Q: What does r²SCAN+rVV10 give for monoclinic Fe₂AsSe₃ in C2/m, #12?
A: The density is 7.20 g/cm³, the cohesive energy is 3.79 eV/atom and the states at Fermi level is 0.06 per eV per atom.

Q: What does r2SCAN give for tetragonal YNi₂Ga₂ in I4/mmm, #139?
A: The density is 7.12 g/cm³, the cohesive energy is 4.41 eV/atom and the states at Fermi level is 0.55 per eV per atom.

Task: estimate the r2SCAN result for hexagonal MnH₃AsO₆ in P6₃, #173.
Answer: density 3.89 g/cm³, energy above competing phases 25 meV/atom and cohesive energy 4.09 eV/atom

Q: What does r2SCAN give for rhombohedral sodium cyanate in R3m, #160?
A: The density is 1.94 g/cm³ and the cohesive energy is 5.12 eV/atom.
When it is measured, the density is 1.937 g/cm³ (F5_1 type).

Task: estimate the r²SCAN+D4 result for monoclinic SiHI₂F in P2₁/m, #11.
Answer: density 3.37 g/cm³

Q: What does PBE give for hexagonal TaCoB in P6̄2m, #189?
A: The density is 12.62 g/cm³, the energy above competing phases is 12 meV/atom, the cohesive energy is 7.08 eV/atom and the states at Fermi level is 0.60 per eV per atom.

Q: What does r²SCAN+rVV10 give for monoclinic ThSeS in P2₁/c, #14?
A: The density is 6.73 g/cm³, the energy above competing phases is 121 meV/atom and the cohesive energy is 6.17 eV/atom.

Q: What does PBE give for tetragonal ScAu₂ in I4/mmm, #139?
A: The density is 12.98 g/cm³, the energy above competing phases is -121 meV/atom, the cohesive energy is 4.23 eV/atom and the states at Fermi level is 0.37 per eV per atom.

Task: estimate the r2SCAN result for monoclinic BaSrBeP₂ in C2/m, #12.
Answer: density 3.92 g/cm³ and cohesive energy 3.95 eV/atom

Q: What does r2SCAN give for MgPd2In in Fm-3m?
A: The density is 8.81 g/cm³, the cohesive energy is 3.78 eV/atom and the states at Fermi level is 0.35 per eV per atom.

Task: estimate the r2SCAN result for tetragonal ScTiCu₄ in P4/mmm, #123.
Answer: density 6.88 g/cm³, energy above competing phases 15 meV/atom, cohesive energy 4.23 eV/atom and states at Fermi level 0.26 per eV per atom

Q: What does r2SCAN give for Be2GaBS5 in P1?
A: The density is 2.93 g/cm³, the energy above competing phases is 47 meV/atom and the cohesive energy is 4.35 eV/atom.

Task: estimate the r²SCAN+rVV10 result for tetragonal RbTl₂TaSe₄ in I4̄2m, #121.
Answer: density 6.47 g/cm³ and cohesive energy 3.98 eV/atom

Q: What does r2SCAN give for tetragonal KZr₂Ga₂Te₂ in I4/mmm, #139?
A: The density is 5.87 g/cm³, the energy above competing phases is 118 meV/atom, the cohesive energy is 4.04 eV/atom and the states at Fermi level is 0.34 per eV per atom.

Q: What does r²SCAN+D4 give for monoclinic SiH₂IF in P2₁/m, #11?
A: The density is 2.91 g/cm³ and the energy above competing phases is 32 meV/atom.

Task: estimate the r2SCAN result for rhombohedral Gd₂Fe₆Be₁₁ in R3̄m, #166.
Answer: density 5.79 g/cm³, energy above competing phases 177 meV/atom, cohesive energy 4.12 eV/atom and states at Fermi level 0.48 per eV per atom